Formula	Symmetry	Theory	Result
Y₂WO₆	#19	r2SCAN shifted to the HSE06 gap	real part of the refractive index for E ∥ a at 589 nm 2.14; refractive index for 589 nm light polarised parallel to the b-axis 2.10; n (E ∥ c, λ = 589 nm) 2.11
Ni2CrO2(BO3)	Pbam	r2SCAN+U shifted to the HSE06 gap	real part of the refractive index for E ∥ a at 589 nm 2.06; refractive index for 589 nm light polarised parallel to the b-axis 2.00; n (E ∥ c, λ = 589 nm) 2.04
Ba₂ZrOSe₃	#71	r2SCAN+rVV10 shifted to the HSE06 gap	real part of the refractive index for E ∥ a at 589 nm 2.49; refractive index for 589 nm light polarised parallel to the b-axis 2.97; n (E ∥ c, λ = 589 nm) 2.85
SrMgGe₂O₆	#15	r2SCAN shifted to the HSE06 gap	real part of the refractive index at 589 nm with the electric field 10° off the a axis 1.67; refractive index for 589 nm light polarised parallel to the b-axis 1.69; 589 nm refractive index for polarization 10° off the c-axis 1.71
Rb₃CaSn₂Br₉	#164	r2SCAN+rVV10 shifted to the HSE06 gap	refractive index perpendicular to the c axis at 589 nm 2.16; n (E ∥ c, λ = 589 nm) 2.15
SrGa₂O₄	#4	r2SCAN shifted to the HSE06 gap	589 nm refractive index for polarization 14° off the c-axis 1.74; refractive index for 589 nm light polarised parallel to the b-axis 1.77; real part of the refractive index at 589 nm with the electric field 18° off the a axis 1.77
Cs₂Ce₂US₆	#12	r2SCAN+rVV10 shifted to the HSE06 gap	RI (λ = 589 nm, ⊥ ab plane) 1.94; real part of the refractive index at 589 nm with the electric field 25° off the a axis 2.12; refractive index n at 25° from [010] (λ = 589 nm) 2.17
MnAl₂I₂Cl₆	#12	r2SCAN+U+rVV10 shifted to the HSE06 gap	refractive index for 589 nm light polarised parallel to the b-axis 1.71; real part of the refractive index for E ∥ a at 589 nm 1.77; RI (λ = 589 nm, ⊥ ab plane) 1.85
C₁₄H₁₂Cl₂N₂O	#2	r2SCAN+rVV10 shifted to the HSE06 gap	real part of the refractive index at 589 nm with the electric field 12° off the a axis 1.65; refractive index n at 41° from [010] (λ = 589 nm) 2.07; 589 nm refractive index for polarization 13° off the c-axis 2.18
C₁₄H₁₀F₆N₆	#15	r2SCAN+rVV10 shifted to the HSE06 gap	real part of the refractive index at 589 nm with the electric field 24° off the a axis 1.54; refractive index for 589 nm light polarised parallel to the b-axis 1.82; 589 nm refractive index for polarization 32° off the c-axis 1.93
K₃Ta₂AsSe₁₁	#9	r2SCAN+rVV10 shifted to the HSE06 gap	refractive index for 589 nm light polarised parallel to the b-axis 2.94; 589 nm refractive index for polarization 50° off the c-axis 3.13; real part of the refractive index at 589 nm with the electric field 39° off the a axis 3.93
SrThN₂	#166	r2SCAN shifted to the HSE06 gap + spin-orbit coupling	refractive index perpendicular to the c axis at 589 nm 2.88; n (E ∥ c, λ = 589 nm) 2.69
Ag₂AlTi₂S₆	#12	r2SCAN shifted to the HSE06 gap	589 nm refractive index for polarization 12° off the c-axis 3.16; real part of the refractive index at 589 nm with the electric field 22° off the a axis 3.41; refractive index for 589 nm light polarised parallel to the b-axis 4.63
C₁₄H₁₈O₁₂S₂Zn	#2	r2SCAN+rVV10 shifted to the HSE06 gap	refractive index n at 19° from [010] (λ = 589 nm) 1.57; real part of the refractive index at 589 nm with the electric field 24° off the a axis 1.87; 589 nm refractive index for polarization 15° off the c-axis 1.97
Hf2FePtBi2	I-42d	r2SCAN shifted to the HSE06 gap + spin-orbit coupling	refractive index perpendicular to the c axis at 589 nm 5.77; n (E ∥ c, λ = 589 nm) 5.26
CsAcSe₂	#166	r2SCAN+rVV10 shifted to the HSE06 gap	refractive index perpendicular to the c axis at 589 nm 2.29; n (E ∥ c, λ = 589 nm) 2.20